Calculated properties

PET-OMat-S (machine-learned potential) predicts that intermetallic CaSc2Ir3 in P4/mmm has a volume of the unit cell (Z = 1) of 107.2 Å³.